DFT results

r2SCAN+U gives Sc2V2O7 in #227 a ρ_calc of 4.43 g/cm^3 and an energy relative to competing phases of 56 meV atom⁻¹.
r2SCAN meta-GGA gives Sc6Mg2N in #225 a ρ_calc of 2.90 g/cm^3, an energy relative to competing phases of 33 meV atom⁻¹, a cohesive energy of 4.07 eV per atom and a N(EF) of 0.67 per eV per atom.
r2SCAN meta-GGA gives ThPbI2Br4 in #9 a ρ_calc of 5.178 g/cm^3, a mean NN distance of 2.931 Å, a cell parameter a of 7.430 Å, a length of lattice vector b of 12.71 Å, a lattice parameter c of 13.75 Å and a lattice angle β of the conventional cell of 90.01 degrees.
r2SCAN meta-GGA gives Ba2GeSiP4 in #82 a ρ_calc of 4.09 g/cm^3, an energy relative to competing phases of 60 meV atom⁻¹ and a cohesive energy of 4.05 eV per atom.